First-principles data

r2SCAN with HSE06 band edges predicts that the AlGaN2 (0001)–TaAl3 interface (remark: this method failed its lab check) has an n-SBH of 1.58 eV and a p-SBH of 2.60 eV.

r2SCAN+rVV10 with HSE06 band edges predicts that monolayer GeSe on As(0001) (remark: this method failed a lab check: a barrier's change between two contacts, against spectra) has an n-SBH of 1.182 eV and a p-SBH of 0.688 eV.

r2SCAN+rVV10 with HSE06 band edges predicts that a film of cubic ThN (100) on tetragonal Cu2ZnGeSe4 (001) (remark: this method failed a lab check: a barrier's change between two metals on one substrate) has an n-SBH of 0.50 eV and a p-SBH of 0.30 eV.

r2SCAN with HSE06 band edges gives TaSi2 on Si(111), with segregated P (remark: this method failed its lab check) an n-SBH of 0.43 eV and a p-SBH of 0.69 eV.

r2SCAN with hybrid band edges predicts that amorphous Al0.6Si0.4O1.7 on a GaAs substrate (remark: a learned potential made the glass; this method failed its lab check) has a conduction-band offset ΔE_c (Al0.6Si0.4O1.7 minus GaAs) of 2.93 eV and a valence-band offset ΔE_v (barrier for holes from GaAs into Al0.6Si0.4O1.7) of 3.979 eV.

r2SCAN+rVV10 with HSE06 band edges predicts that a film of 413 MAX phase AlTi4N3 (0001) on cubic ZrOS (110) (remark: this method failed a lab check: a barrier's change between two metals on one substrate) has an n-SBH of 0.771 eV and a p-SBH of 2.71 eV.

r2SCAN+rVV10 with HSE06 band edges gives monolayer MoSSe (S side down) on HfTe2 (remark: this method failed a lab check: a barrier's change between two contacts, against spectra) an n-SBH of 0.510 eV and a p-SBH of 1.44 eV.

r2SCAN+rVV10 with HSE06 band edges gives Cu(001) on GeO2(110) (rutile structure) an n-SBH of 1.16 eV.

r2SCAN+rVV10 with HSE06 band edges gives a film of B2 TiRe (100) on trigonal BaMg2As2 (10-11), lattice match 2 (remark: this method failed a lab check: a barrier's change between two metals on one substrate) an n-SBH of 0.336 eV and a p-SBH of 1.24 eV.

r2SCAN+rVV10 with HSE06 band edges predicts that a film of trigonal ZrTe2 (0001) on InSe (0001) (P63/mmc) (remark: this method failed a lab check: a barrier's change between two metals on one substrate) has an n-SBH of 0.52 eV and a p-SBH of 0.61 eV.

r2SCAN with HSE06 band edges predicts that Pd2Si on 3C-SiC(110) (remark: this method failed its lab check) has an n-SBH of 0.47 eV and a p-SBH of 1.75 eV.

r2SCAN+rVV10 with HSE06 band edges gives Pm-3m FeRh(110) on Cmc21 BaMgF4(010) (remark: this method failed a lab check: a barrier's change between two metals on one substrate) an n-SBH of 2.64 eV and a p-SBH of 6.82 eV.